* Rh2TiSn [I4/mmm]: r²SCAN shear modulus 77 GPa, Young's modulus 206 GPa
* F₅GaZn [Immm], +3% uniaxial strain along [100]: HSE06+BSE binding energy of the lowest direct exciton 1.286 eV, refractive index at 589 nm with excitons 1.534
* AsCd₂Sb₃Sn₂ [C2]: HSE (remark: without spin-orbit coupling) theoretical band gap 0.2 eV
* Pd15Bi4Sb [P4/mmm]: r²SCAN permittivity at 633 nm (ε1) -7.2, permittivity at 633 nm (ε2) 36